tetragonal Y2CuGa (P4/mmm) was studied in DFT-r2SCAN, where its volume of the conventional unit cell (4 atoms) equals 87.88 Å³.

tetragonal tantalum(IV) sulfide (P42/mnm) was studied in DFT-HSE06, where its conventional cell volume equals 119.9 Å³ and its number of formula units Z equals 2.

Within r2SCAN+U, tetragonal Sr2MnCrO6 (I4/mmm) is found to have a volume of the conventional unit cell (40 atoms) of 442.0 Å³ and a volume per atom of 11.05 Å³.

SiC (C2/m) was studied in GFN1-xTB (tight binding), where its cell volume V (16 atoms) equals 184.9 Å³.

Within DFT-r2SCAN, hexagonal TiBi (P63/mmc) is found to have a volume of the unit cell (Z = 2) of 95.88 Å³ and a volume per atom of 23.97 Å³.

Within SG4, tetragonal ScAlSn (I4/mmm) is found to have a conventional cell volume (12 atoms) of 246.5 Å³.

monoclinic ytterbium tantalate (C2/c) was studied in DFT-r2SCAN, where its volume of the conventional unit cell (24 atoms) equals 284.9 Å³.

Within B3LYP, beta-magnesium molybdate is found to have a volume of the conventional unit cell (48 atoms) of 658.6 Å³.

Within DFT-PBE, tetragonal tantalum arsenide (I41md) is found to have a conventional cell volume of 141.1 Å³ and a number of formula units Z of 4.

Within r2SCAN+U, monoclinic Rb2Cu3NiF12 (C2) is found to have a unit-cell volume (Z = 2) of 517.7 Å³.

Within DFT-PBE, orthorhombic WCoB (Pnma) is found to have a cell volume (Z = 4) of 123.4 Å³ and a volume per atom of 10.28 Å³.

rhombohedral titanium(IV) sulfide (R-3m) was studied in rev-vdW-DF2, where its conventional cell volume (hexagonal axes) equals 184.8 Å³, its number of formula units Z equals 3 and its volume per atom equals 20.53 Å³.

Within PET-OMat-S (machine-learned potential), CsLiZnSe2 (I-4m2) is found to have a cell volume V (Z = 2) of 268.2 Å³.

tetragonal copper gallium telluride (I41/amd) was studied in PET-MAD-S 1.6 (machine-learned potential), where its cell volume V equals 363.7 Å³ and its number of formula units Z equals 4.

NbGe5 (P2/c) was studied in DFT-r2SCAN, where its unit cell volume equals 1413 Å³ and its number of formula units Z equals 12.

tetragonal HfInZn (P4/nmm) was studied in PET-MAD-S 1.6 (machine-learned potential), where its unit cell volume equals 122.7 Å³, its number of formula units Z equals 2 and its volume per atom equals 20.45 Å³.